DFT results

[DFT-r2SCAN] Sc2Rh3Si [No. 194]: energy above hull = 50 meV/atom, cohesive energy = 5.86 eV/atom, states at Fermi level = 0.50 per eV per atom, unenhanced Sommerfeld coefficient = 7.14 mJ/(mol K²), density = 7.55 g/cm³
[DFT-r2SCAN] LaRh2Ge2 [I4/mmm]: energy above hull = 0.0 meV/atom, cohesive energy = 5.48 eV/atom, states at Fermi level = 0.48 per eV per atom, unenhanced Sommerfeld coefficient = 5.70 mJ/(mol K²), density = 8.71 g/cm³
[DFT-r2SCAN] Sc6AuAs2Se3 [No. 12]: energy above hull = 46 meV/atom, cohesive energy = 4.99 eV/atom, states at Fermi level = 0.47 per eV per atom, unenhanced Sommerfeld coefficient = 13.3 mJ/(mol K²), density = 5.70 g/cm³, formation energy with spin-orbit coupling = -1.592 eV/atom
[DFT-r2SCAN] CaMgPtGa [No. 38]: energy above hull = 24 meV/atom, cohesive energy = 3.86 eV/atom, states at Fermi level = 0.38 per eV per atom, unenhanced Sommerfeld coefficient = 3.56 mJ/(mol K²), density = 6.60 g/cm³, formation energy with spin-orbit coupling = -0.764 eV/atom
[DFT-r2SCAN] Co3Ni12Ir [No. 123]: energy above hull = 31 meV/atom, cohesive energy = 4.80 eV/atom, states at Fermi level = 1.08 per eV per atom, unenhanced Sommerfeld coefficient = 40.6 mJ/(mol K²), density = 10.22 g/cm³, formation energy with spin-orbit coupling = 0.017 eV/atom
[DFT-r2SCAN] Eu2P3O10 [No. 8]: energy above hull = 0.0 meV/atom, cohesive energy = 5.73 eV/atom, states at Fermi level = 0.74 per eV per atom, unenhanced Sommerfeld coefficient = 26.4 mJ/(mol K²), density = 4.89 g/cm³
[DFT-r2SCAN] La6Ni2Pd [No. 71]: energy above hull = 24 meV/atom, cohesive energy = 4.42 eV/atom, states at Fermi level = 0.72 per eV per atom, unenhanced Sommerfeld coefficient = 15.21 mJ/(mol K²), density = 6.96 g/cm³
[DFT-r2SCAN] antiperovskite Ni3ZnN: energy above hull = 0.0 meV/atom, cohesive energy = 4.22 eV/atom, states at Fermi level = 0.48 per eV per atom, unenhanced Sommerfeld coefficient = 5.70 mJ/(mol K²), density = 8.21 g/cm³
[DFT-r2SCAN] ScZr14Nb [No. 38]: energy above hull = 86 meV/atom, cohesive energy = 5.56 eV/atom, states at Fermi level = 1.14 per eV per atom, unenhanced Sommerfeld coefficient = 42.9 mJ/(mol K²), density = 6.37 g/cm³
[DFT-r2SCAN] YIn2 [I41/amd]: energy above hull = 26 meV/atom, cohesive energy = 3.54 eV/atom, states at Fermi level = 0.58 per eV per atom, unenhanced Sommerfeld coefficient = 4.08 mJ/(mol K²), density = 6.94 g/cm³
[r²SCAN+rVV10] Tl2UBr8 [No. 12]: energy above hull = 79 meV/atom, cohesive energy = 3.13 eV/atom, states at Fermi level = 0.18 per eV per atom, unenhanced Sommerfeld coefficient = 4.6 mJ/(mol K²), density = 5.31 g/cm³, formation energy with spin-orbit coupling = -1.061 eV/atom
[DFT-r2SCAN] NiIr2Cu [No. 99]: energy above hull = 74 meV/atom, cohesive energy = 5.64 eV/atom, states at Fermi level = 0.92 per eV per atom, unenhanced Sommerfeld coefficient = 8.64 mJ/(mol K²), density = 16.56 g/cm³, formation energy with spin-orbit coupling = 0.057 eV/atom